## Y$_2$ScHfP$_4$ [P2/m]
r²SCAN results
unit-cell volume: 163.0 Å³
number of atoms in the cell: 8

## ordered Sn$_{0.1}$Si$_{0.4}$Ge$_{0.5}$ [I$\bar{4}$m2]
SevenNet-0 (machine-learned potential) results
unit cell volume (20 atoms): 463.4 Å³

## KHgF [P4/nmm]
GGA-PBEsol results
unit cell volume: 140.9 Å³
number of formula units Z: 2

## Cu3Au-type Ni$_3$Pt
rVV10 results
cell volume V: 50.06 Å³
number of atoms in the cell: 4
volume per atom: 12.51 Å³